Calculated properties

Ag2ZnSn (space group P4/mmm)
functional: r²SCAN
minimum Ag–Ag interatomic distance: 2.94 angstrom
NN Zn–Sn separation: 2.94 angstrom

KNpO2(NO3)3 (space group C2/c, no. 15)
functional: r²SCAN
NN N–O separation: 1.21 angstrom
NN Np–O separation: 1.75 angstrom
NN K–O separation: 2.82 angstrom

Mg3Cu3Ga8 (space group Immm, no. 71)
functional: r²SCAN
NN Cu–Ga separation: 2.52 angstrom
minimum Ga–Ga interatomic distance: 2.53 angstrom
NN Mg–Cu separation: 2.79 angstrom
NN Mg–Ga separation: 2.92 angstrom

V2CoRh (space group P4/mmm, no. 123)
functional: r²SCAN
NN V–Co separation: 2.59 angstrom
NN V–Rh separation: 2.59 angstrom

K2NiF4-type Rb2NiF4
functional: r²SCAN+U
NN Ni–F separation: 2.00 angstrom
NN Rb–F separation: 2.84 angstrom

ScIrCl6 (space group C2, no. 5)
functional: r²SCAN+rVV10
NN Ir–Cl separation: 2.36 angstrom
NN Sc–Cl separation: 2.48 angstrom

SrYPt2Ga2 (space group P-3m1)
functional: r²SCAN
NN Pt–Ga separation: 2.55 angstrom
NN Y–Pt separation: 3.02 angstrom
NN Sr–Ga separation: 3.37 angstrom

NaCaPuBr6 (space group P-31c)
functional: r²SCAN+U
NN Pu–Br separation: 2.89 angstrom
NN Ca–Br separation: 2.90 angstrom
NN Na–Br separation: 3.04 angstrom

CsW3Br3Cl4 (space group P-31c, no. 163)
functional: r²SCAN+U+rVV10
NN W–Cl separation: 2.50 angstrom
NN W–Br separation: 2.58 angstrom
NN Cs–Br separation: 3.56 angstrom
NN Cs–Cl separation: 3.77 angstrom

KPdNp2S4 (space group Cmcm, no. 63)
functional: r²SCAN
NN Pd–S separation: 2.43 angstrom
NN Np–S separation: 2.71 angstrom
NN K–S separation: 3.13 angstrom

KTl2AgF8 (space group Pmmm, no. 47)
functional: r²SCAN
NN Tl–F separation: 2.29 angstrom
NN Ag–F separation: 2.54 angstrom
NN K–F separation: 2.59 angstrom

RbKSnSe2S (space group P-1, no. 2)
functional: r²SCAN+rVV10
NN Sn–S separation: 2.35 angstrom
NN Sn–Se separation: 2.47 angstrom
NN K–S separation: 3.15 angstrom
NN Rb–S separation: 3.40 angstrom

CuCo(SO4)2 (space group P2_1/c, no. 14)
functional: r²SCAN+U
NN S–O separation: 1.46 angstrom
NN Cu–O separation: 1.91 angstrom
NN Co–O separation: 2.02 angstrom

VCoCuAl (space group F-43m, no. 216)
functional: r²SCAN
NN Co–Al separation: 2.51 angstrom
NN V–Co separation: 2.51 angstrom
NN V–Cu separation: 2.51 angstrom

TiNbB4 (space group Immm, no. 71)
functional: r²SCAN
minimum B–B interatomic distance: 1.77 angstrom
NN Nb–B separation: 2.40 angstrom
NN Ti–B separation: 2.40 angstrom

B2 TaRu
functional: r²SCAN
NN Ta–Ru separation: 2.74 angstrom

Hf3Co4P4 (space group Immm, no. 71)
functional: r²SCAN
NN Co–P separation: 2.21 angstrom
NN Hf–P separation: 2.63 angstrom

Cs5AsS4Cl2 (space group Amm2, no. 38)
functional: r²SCAN+rVV10
NN As–S separation: 2.17 angstrom
NN Cs–S separation: 3.38 angstrom
NN Cs–Cl separation: 3.42 angstrom

W2Ni5Pt5 (space group C2/m)
functional: r²SCAN
NN Ni–Pt separation: 2.56 angstrom
NN W–Ni separation: 2.56 angstrom
minimum Ni–Ni interatomic distance: 2.59 angstrom

PdAuZnAl (space group F-43m, no. 216)
functional: r²SCAN
NN Au–Zn separation: 2.68 angstrom
NN Pd–Al separation: 2.68 angstrom
NN Pd–Zn separation: 2.68 angstrom

SrTe3S6 (space group Cmc21)
functional: r²SCAN+rVV10
NN Te–S separation: 2.37 angstrom
NN Sr–S separation: 2.96 angstrom

ordered BeSn0.5Si0.5P2 (space group I-4, no. 82)
functional: r²SCAN
NN Be–P separation: 2.17 angstrom
NN Si–P separation: 2.27 angstrom
NN Sn–P separation: 2.49 angstrom

CaIr4In2Sn4 (space group I-42m, no. 121)
functional: r²SCAN
NN Ir–Sn separation: 2.57 angstrom
NN Ir–In separation: 2.72 angstrom
NN Ca–Sn separation: 3.36 angstrom

Li2ZnGeS4 (space group Pna21)
functional: r²SCAN
NN Ge–S separation: 2.21 angstrom
NN Zn–S separation: 2.32 angstrom
NN Li–S separation: 2.39 angstrom